Nd12ScMg45 (space group R3m) by DFT-r2SCAN -> unit cell volume (hexagonal axes, Z = 3) 4498 Å³
Ca6MoWO12 (space group No. 148) by DFT-r2SCAN -> unit cell volume (hexagonal axes) 837.5 Å³, number of formula units Z 3
Li8VO6 (space group No. 148) by PET-OMat-S (machine-learned potential) -> unit cell volume (hexagonal axes) 377.5 Å³, number of atoms in the cell 45
Ta2NbMn3 (space group No. 164) by DFT-r2SCAN -> unit cell volume 84.90 Å³, number of formula units Z 1
Y2CuTe (space group R3m) by DFT-r2SCAN -> unit cell volume (hexagonal axes) 321.5 Å³, number of formula units Z 3, volume per atom 26.79 Å³
L21 ScCu2In by DFT-PBEsol -> unit cell volume (16 atoms) 252.0 Å³
Ru6Ga5Ge (space group No. 65) by DFT-r2SCAN -> unit cell volume 323.5 Å³, number of atoms in the cell 24
Pd2Sb (space group Pnma) by DFT-r2SCAN -> unit cell volume (Z = 4) 211.0 Å³, volume per atom 17.58 Å³
NaAsF4 (space group No. 166) by DFT-r2SCAN -> unit cell volume (hexagonal axes, Z = 3) 223.9 Å³
LiAg2PdBr6 (space group No. 1) by r²SCAN+rVV10 -> unit cell volume 258.3 Å³, number of formula units Z 1
bismuth vanadate (space group No. 11) by DFT-r2SCAN -> unit cell volume 180.6 Å³, number of formula units Z 2
Hf3Pd2In3 (space group No. 189) by HSE03 -> unit cell volume (8 atoms) 161.4 Å³
chlorofluoromethane (space group No. 4) by rev-vdW-DF2 -> unit cell volume 133.6 Å³, number of atoms in the cell 10
C6N6O3 (space group No. 14) by HSE06+D3(BJ) -> unit cell volume (Z = 4) 818.3 Å³
Ba3Nb2O7 (space group No. 139) by DFT-HSE06 -> unit cell volume 358.6 Å³, number of atoms in the cell 24
Zr2Zn2Sn (space group No. 47) by DFT-r2SCAN -> unit cell volume 190.0 Å³, number of formula units Z 2
LiMg2AlTe4 (space group I-42m) by r²SCAN+rVV10 -> unit cell volume (16 atoms) 505.6 Å³, volume per atom 31.60 Å³
copper(II) selenide (space group No. 186) by PET-MAD-S 1.6 (machine-learned potential) -> unit cell volume (4 atoms) 80.33 Å³, volume per atom 20.08 Å³
GdPdSn (space group No. 189) by DFT-PBEsol -> unit cell volume 193.1 Å³, number of formula units Z 3
Cu2CdTiSTe3 (space group No. 8) by SevenNet-0 (machine-learned potential) -> unit cell volume 436.9 Å³, number of atoms in the cell 16
AlPaMoO7 (space group No. 160) by DFT-r2SCAN -> unit cell volume (hexagonal axes) 671.4 Å³, number of formula units Z 3
magnesium metasilicate (space group No. 62) by CHGNet 0.3.0 (machine-learned potential) -> unit cell volume (20 atoms) 167.6 Å³, volume per atom 8.381 Å³
silica (space group No. 152) by r²SCAN+rVV10 -> unit cell volume 110.3 Å³, number of formula units Z 3
RuRh2In3 (space group No. 123) by MS-PBEl -> unit cell volume 98.43 Å³, number of formula units Z 1